{"compound": "Sn3AgPt4Ca2", "space_group": "P-4m2", "method": "r2SCAN", "remark": "elastically unstable", "C11 [GPa]": 97.1, "C12 [GPa]": 74.2, "C13 [GPa]": 110, "C33 [GPa]": 153, "C44 [GPa]": 23.4, "C66 [GPa]": -5.1}